Simulation summary

HSE gives O12RbW4 [Im-3m] a bulk modulus in HSE06 of 258 GPa, a shear modulus in HSE06 of 151 GPa and a Young's modulus in HSE06 of 378 GPa. HSE gives HfS4Sr2 [Pbam] a bulk modulus in HSE06 of 56 GPa, a shear modulus in HSE06 of 30 GPa and a Young's modulus in HSE06 of 77 GPa. HSE predicts that Ti3SiO8 [P21/c] has a bulk modulus in HSE06 of 247 GPa, a shear modulus in HSE06 of 140 GPa and a Young's modulus in HSE06 of 352 GPa.